Computed values

Q: What does r2SCAN meta-GGA give for NaC2O3N2H3 [P21/m]?
A: The Vzz(Na) is -0.48 ×10²¹ V/m², the Na-site field-gradient asymmetry parameter is 0.50, the magnitude of e²qQ/h at the Na site is 1.21 MHz and the position of the highest-frequency peak in the sodium NQR spectrum is 0.627 MHz.

Task: estimate the HSE06 + spin-orbit coupling result for an In0.375Ga0.625As0.875Sb0.125/In0.0625Al0.6875Ga0.25As0.5625Sb0.4375 heterostructure grown on InP(001).
Answer: conduction band offset ΔEc (positive if lower in In0.375Ga0.625As0.875Sb0.125) 0.938 eV, valence band offset ΔEv (positive if lower in In0.0625Al0.6875Ga0.25As0.5625Sb0.4375) 0.102 eV, theoretical bandgap of In0.375Ga0.625As0.875Sb0.125 0.502 eV and theoretical bandgap of In0.0625Al0.6875Ga0.25As0.5625Sb0.4375 1.54 eV

Q: What does WC give for the (100) paramontroseite VO2 surface [Pnma] (slab thickness = 13.9 Å)?
A: The net magnetic moment μ is 0.3 μ_B/atom.

Q: What does r2SCAN+rVV10 give for columbite MgNb2O6(010) covered by orthorhombic Co2Si(001) (remark: this method failed a lab check: work of separation)?
A: The W_sep is 1.32 J m⁻².

Q: What does r2SCAN+rVV10 give for CsSnI2Br perovskite [P4/mmm]?
A: The average net Bader charge per Cs atom is 0.87 e, the average net Bader charge per Sn atom is 1.04 e, the average net Bader charge per I atom is -0.61 e and the average net Bader charge per Br atom is -0.69 e.

Q: What does r2SCAN meta-GGA give for Sr3IO7 [Cm]?
A: The electron effective mass mn* (density of states) is 20 m₀, the NC (300 K) is 2.3e+21 per cm³, the energy separation to the next conduction band of the same spin is 1.29 eV, the hole effective mass is 10 m₀, the valence band DOS mass is 7.4 m₀ and the effective density of states in the valence band at room temperature is 5.1e+20 per cm³.

Q: What does r2SCAN+U give for Sm2NiMnO6 [P2_1/c] (calculated at 600 K)?
A: The median mean free path of heat carriers is 30 nm, the v_median of heat-carrying phonons is 3.1 km/s and the thermal-conductivity-weighted median phonon lifetime is 7.9 ps.

Task: estimate the r2SCAN meta-GGA result for Ni3Rh3S8 [R-3m].
Answer: theoretical density 5.50 g/cm³

Q: What does r2SCAN meta-GGA give for Pd3PtAl3Ge [R3]?
A: The unscreened free-electron (Drude) plasma energy is 4.37 eV, the minimum unscreened plasma energy over polarizations is 4.27 eV, the energy of the lowest plasmon mode is 18.65 eV, the solar absorptivity of the opaque material is 46 %, the VLT (10 nm film) is 21 % and the spectral width of the indefinite-permittivity range is 0.00 eV.

Task: estimate the HSE06 hybrid DFT result for InGaAl5P7 [R3m].
Answer: formation energy per atom -0.6 eV per atom

Task: estimate the optB86b-vdW result for a neutral In vacancy in CaInO2Cl [C2/m] (30-atom cell).
Answer: net spin magnetisation per cell 3 Bohr magnetons and largest on-site spin moment 0.644 Bohr magnetons

Task: estimate the r2SCAN meta-GGA result for CeIr2P2 [P4/nmm].
Answer: average net Bader charge per Ce atom 1.61 e, average net Bader charge per Ir atom -0.60 e and average net Bader charge per P atom -0.21 e

Q: What does r2SCAN+rVV10 give for Y5BTe2 [Pbam]?
A: The magnetization is 0.052 T and the spin polarization at the Fermi level is -5 %.

Task: estimate the DFT (PBEsol) result for CoCu5 [Cmmm] (constrained to the PdCu5 lattice) (remark: without LO-TO splitting).
Answer: maximum zone-center phonon frequency (no LO-TO splitting) 231 cm⁻¹

Task: estimate the r2SCAN+rVV10 result for NbVSe2 [P6_3/mmc].
Answer: max. atomic moment 2.27 Bohr magnetons, magnetization 0.00 T, magnitude of the spin polarisation of the Fermi-level density of states 0.00 % and energy of the lowest non-ferromagnetic order relative to the ferromagnetic state -261 meV per magnetic atom

Task: estimate the r2SCAN+rVV10 result for CH4NaO7P2Sm [P21/c].
Answer: elastic modulus c11 136 GPa, elastic modulus c12 24.7 GPa, elastic modulus c13 53.1 GPa, elastic modulus c22 94.3 GPa, elastic modulus c23 32.2 GPa and elastic modulus c33 141 GPa

Task: estimate the r2SCAN meta-GGA result for ZrTi6Sn6 [P6/mmm] (remark: metallic, and in good metals electrons carry most of the heat).
Answer: K/G 1.51, longitudinal wave velocity 5.22 km/s, transverse wave speed cT 3.10 km/s, average sound speed v_avg 3.43 km/s, θD 374 K and glass limit of κ_lat 0.85 W m-1 K-1

Task: estimate the r2SCAN meta-GGA result for Sr2Au3In5 [Cmc2_1].
Answer: density of states at the Fermi energy including spin-orbit interaction 0.38 per eV per atom

Task: estimate the r2SCAN+rVV10 shifted to the HSE06 gap result for Cs5AcO4 [C2/m].
Answer: theoretical onset–gap separation (E_onset − E_gap) 0.77 eV, direct absorption edge (α = 10 μm⁻¹) 3.48 eV, α_direct at λ = 589 nm 0.00 per μm and ideal solar cell efficiency for a 0.5 μm thick absorber with direct absorption only 4.0 %

Task: estimate the HSE06 hybrid DFT result for VOF3 [Pna21].
Answer: theoretical band gap 5.1 eV

Q: What does r2SCAN meta-GGA give for Sc2PtGe [Amm2]?
A: The theoretical density is 7.85 g/cm³, the formation energy ΔEcp relative to the most competing phases is 16 meV per atom, the cohesive energy Ec is 5.53 eV per atom and the total DOS at the Fermi energy is 0.39 per eV per atom.

Q: What does DFT (PBEsol) give for LaYSc2Au4Al4 [C2/m]?
A: The lowest zone-center optical phonon frequency (negative if imaginary) is 56.24 cm⁻¹.

Task: estimate the r2SCAN meta-GGA result for Sr2Cu(PO4)2 [C2/m].
Answer: K/G 2.37, longitudinal wave velocity 5.47 km/s, transverse wave speed cT 2.84 km/s, average sound speed v_avg 3.18 km/s, θD 391 K and glass limit of κ_lat 1.1 W m-1 K-1

Task: estimate the r2SCAN+rVV10 result for AgGaSSe [C2/m].
Answer: lowest zone-center optical phonon frequency (negative if imaginary) 18.74 cm⁻¹